Calculated properties

[r²SCAN] monoclinic Hf₂Ti₄In₃ (C2/m, no. 12): net moment per formula unit = 0.00 μB
[r²SCAN] cubic ReC (Pm-3m, no. 221): total magnetic moment per formula unit = 0.00 μB
[r2SCAN+rVV10] monoclinic CsSnBr₂Cl (P2₁/c, no. 14): total spin moment per formula unit = 0.00 μB
[r2SCAN+U] orthorhombic NiFeO(AsO₄) (Imma, no. 74): magnetic moment = 3.00 μB per formula unit
[r²SCAN] tetragonal Fe₃Ni₂ (P4/mmm, no. 123): magnetic moment = 9.80 μB per formula unit
[r²SCAN] orthorhombic MnSiN₂ (Pna2₁, no. 33): net magnetic moment = 0.00 μB per formula unit
[GGA-PBE] Fe2Mo (P63/mmc) (remark: doubtful): magnetic moment = 1.19 μB/formula unit
[r2SCAN+rVV10] tetragonal BaScInTe₄ (I-4, no. 82): total magnetic moment = 0.00 μB per formula unit
[r²SCAN] VSiP (C2/m): total spin moment = 0.00 μB per formula unit
[LDA+U] CoTiO3 (R-3) (remark: other calculations of this phase find no net moment): total magnetic moment per formula unit = 3.0 μB
[r²SCAN] Sr4Ti4O11 (Amm2) (remark: the magnetic order is undecided): net magnetic moment = 1.89 μB per formula unit
[r²SCAN] AcRhAsO (P4/nmm) (remark: the magnetic order is undecided): magnetic moment = 0.38 μB/formula unit
[r2SCAN+rVV10] trigonal Fe(CN)₂ (P-31m, no. 162): magnetic moment = 0.00 μB per formula unit
[r²SCAN] rhombohedral CuSnO₃ (R32, no. 155) (remark: another spin order may be lower): net moment per formula unit = 1.0 μB
[GGA-PBE] rhombohedral CrMn₄Co₁₀Si₅ (R-3m, no. 166): magnetic moment per formula unit = 24.0 μB
[r²SCAN] tetragonal ZrSiPo (P4/nmm, no. 129): magnetic moment per formula unit = 0.00 μB